Computed values

Q: What does r2SCAN give for Y3RhIr2 (Cmmm)?
A: The elastic modulus c11 is 189 GPa, the elastic modulus c12 is 86.9 GPa and the elastic modulus c22 is 186 GPa.

Q: What does r2SCAN+rVV10 give for amorphous Ta70Hf22Nb8 oxide (remark: a learned potential made the glass)?
A: The mass density is 7.51 g/cm³.

Q: What does r2SCAN give for Sc3RuAl2 (P4/mmm)?
A: The electronic DOS in a window of about ±0.4 eV centered on the Fermi energy is 0.357 states/eV per atom.

Q: What does r2SCAN give for Ce3GeO8 (I-42m)?
A: The electron effective mass m* is 47.00 m0.